| crystal | symmetry | theory | result |
|---|---|---|---|
| CuMnVTi | P4mm | PET-OMat-S (machine-learned potential) | unit cell volume 52.45 Å³; number of formula units Z 1; volume per atom 13.11 Å³ |
| ordered Ba0.5Ca0.5O | P63/mmc | HSE | cell volume V (8 atoms) 135.2 Å³ |
| Rh4NiV4 | I4/mmm | r²SCAN | unit cell volume 237.1 Å³; number of formula units Z 2 |
| HoY3N4 | Pm-3m | GGA-PBEsol | unit-cell volume (Z = 1) 113.6 Å³ |
| face-centered cubic Zr | - | PET-MAD-S 1.6 (machine-learned potential) | volume of the conventional unit cell (4 atoms) 94.50 Å³ |
| ScRh2Si2 | I4/mmm | r²SCAN | conventional cell volume 153.9 Å³; number of formula units Z 2 |
| Ir | - | GGA-PBEsol | unit cell volume 56.32 Å³; number of atoms in the cell 4; volume per atom 14.08 Å³ |
| CuCoTi2 | P4/mmm | GGA-PBEsol | unit cell volume (4 atoms) 53.17 Å³; volume per atom 13.29 Å³ |
| ordered Ga0.25Al0.75N | P3m1 | GGA-PBEsol | volume of the conventional unit cell (8 atoms) 85.65 Å³ |
| Zn7Zr6 | R-3m | MACE-MPA-0 (machine-learned potential) | unit cell volume (hexagonal axes, 39 atoms) 698.8 Å³; volume per atom 17.92 Å³ |
| Sn2Co2Mg | Pmmn | r²SCAN | conventional cell volume 172.5 Å³; number of formula units Z 2; volume per atom 17.25 Å³ |
| SnPbS3 | C2/m | SevenNet-l3i5 (machine-learned potential) | unit cell volume (Z = 4) 528.8 Å³ |
| Sn6Cu5Pt | C2/m | MACE-MPA-0 (machine-learned potential) | cell volume (Z = 2) 471.8 Å³ |
| Ga3AlAs4 | P3m1 | GFN1-xTB (tight binding) | conventional cell volume (8 atoms) 187.3 Å³; volume per atom 23.41 Å³ |
| ordered Cd0.5Hg0.5Se | R3m | DFT-LDA | conventional cell volume (hexagonal axes) 329.8 Å³; number of atoms in the cell 12 |
| ZnAg3 | C2/m | PET-OMat-S (machine-learned potential) | unit cell volume 136.7 Å³; number of formula units Z 2 |